Computed values

Sn4CdS5 (R-3m, No. 166) by r2SCAN => mean atomic volume 23.7 A^3/atom